DFT results

According to LDA (VWN), PbLa2TiO6 [R-3, rhombohedral] has a harmonic mean of the directional hole effective masses of 0.813 m0.

At the r2SCAN level, Ba2Al2GeSi [P-6m2, hexagonal] shows a ΔE_f of -0.52 eV/atom.

According to PBE, L12 AuCu3 [Pm-3m] has a density of states within about 0.4 eV of the Fermi energy of 0.292 states/eV per atom.

At the HSE06+D3 level, UO2(SeO4) [P21/c] shows a computed VBM–CBM gap of 4.59 eV.

At the G0W0@r2SCAN level, K2O [Pnma] (start: r²SCAN) shows a lowest direct r2SCAN+G0W0 bandgap of 4.54 eV and a lowest direct bandgap relative to the fundamental bandgap (one-shot GW from r2SCAN) of 0.00 eV.

According to r2SCAN, YGa4N5 [R-3m, rhombohedral] has a computed direct band gap of 1.238 eV.

According to PBEsol, half-Heusler TiIrSb [F-43m, cubic] has a compression modulus of 173 GPa.

At the r2SCAN, for the best-conducting or the mean polarisation level, Chevrel-phase YMo6Se8 (remark: above a zero of ε1 at 0.45 eV that is too damped to count) shows a lowest plasmon energy for the electric field along the most conductive direction or averaged over directions of 21.32 eV.

At the HSE06 level, LiGaSiTe4 [I-4, tetragonal] shows a computed VBM–CBM gap of 1.96 eV.

Experiment gives AgAlS2 (chalcopyrite, I-42d) a band gap of 3.13 eV. At the HSE06 level, AgAlS2 [P3m1, trigonal] shows a computed VBM–CBM gap of 2.85 eV.

According to r2SCAN, Na2Ba2Ta3O10 [I4/mmm, tetragonal] has a calculated density of 7.39 g/cm³, a cohesion energy of 6.45 eV/atom and a density of states at the Fermi level of 0.21 per eV per atom.

According to PBE, hcp Ti has a ΔE_f of 0.00 eV/atom.

At the r2SCAN level, Ba2CaGa [Cmmm, orthorhombic] shows an atomic volume of 44.7 Å³/atom.

According to r2SCAN+rVV10, MgMnO2(OH)2 [P21/c] has a calculated density of 3.94 g/cm³ and a cohesion energy of 4.63 eV/atom.

Experiment gives AlAs (F-43m) a shear modulus of 42.4 GPa and a Young's modulus of 116 GPa. According to PET-MAD-S 1.6 (machine-learned potential), rock-salt AlAs has a VRH shear modulus G of 50.37 GPa, an isotropic Young's modulus in the Voigt–Reuss–Hill (VRH) scheme of 126.7 GPa, a C11 of 172.8 GPa, a C12 of 44.08 GPa and a C44 of 42.72 GPa.

At the r2SCAN+rVV10 level, Th3ON2Te3 [P-4m2, tetragonal] shows a calculated density of 8.70 g/cm³, a decomposition energy ΔE_d (compound minus competing phases) of 44 meV/atom and a cohesion energy of 6.47 eV/atom.